{"compound": "Rb3GePSe7", "space_group": "P-1", "system": "Cl substitutional on Se (ClSe), on the 2i (0.47, 0.48, 0.7) site", "method": "r2SCAN+rVV10 with HSE06 band edges", "transition level above valence band (0/-1) [eV]": 1.32, "transition level below conduction band (0/-1) [eV]": 1.18}
{"compound": "La3YAu4", "space_group": "P4/mmm", "method": "r²SCAN", "shear modulus [GPa]": 21.9, "Young's modulus [GPa]": 59.9, "Poisson ratio": 0.37, "density [g/cm³]": 10.4, "hydrostatic bulk modulus [GPa]": 76.6, "universal anisotropy index": 0.05}
{"compound": "delafossite AgAlO2", "space_group": "R-3m", "system": "p-type transport", "method": "r2SCAN with spin–orbit coupling", "Seebeck coefficient at 900 K (doping 1e+18 per cm³) [μV/K]": 856, "Seebeck coefficient at 900 K (doping 1e+19 per cm³) [μV/K]": 658, "Seebeck coefficient at 900 K (doping 1e+20 per cm³) [μV/K]": 460, "Seebeck coefficient at 900 K (doping 1e+21 per cm³) [μV/K]": 261}
{"compound": "Bi3B5O12", "space_group": "Pnma", "system": "F substitutional on O (FO), Wyckoff site 4c, atomic coordinates 0.34, 0.25, 0.15", "method": "r2SCAN+rVV10 with HSE06 band edges", "zero phonon line (hole capture at charge 0) [eV]": 3.50, "relaxation energy (hole capture at charge 0) [eV]": 1.54, "mean phonon energy (hole capture at charge 0) [meV]": 50, "classical barrier to nonradiative capture (hole capture at charge 0) [eV]": 0.62, "emission peak if radiative (hole capture at charge 0) [eV]": 1.96, "emission width at 300 K (hole capture at charge 0) [eV]": 0.76}
{"compound": "rhombohedral Ga2O3 (0001) with a tetragonal CuAl2 (110) overlayer", "method": "r2SCAN+rVV10", "remark": "this method failed a lab check: work of separation", "work of separation [J/m²]": 2.23}
{"compound": "TiCo3", "space_group": "Pm-3m", "system": "using the ZrCo3 cell parameters", "method": "r²SCAN", "remark": "doubtful", "elastic Debye temperature [K]": 364.3}
{"compound": "FeTaO4", "space_group": "C2/m", "method": "r2SCAN+U", "nearest neighbours (Ta–O) [Å]": 1.82, "nearest neighbours (Fe–O) [Å]": 1.90}
{"compound": "CaCoGa4", "space_group": "Pmma", "method": "r²SCAN", "mean Bader basin volume (Ca) [Å³]": 13.6, "mean Bader basin volume (Co) [Å³]": 14.6, "mean Bader basin volume (Ga) [Å³]": 18.4}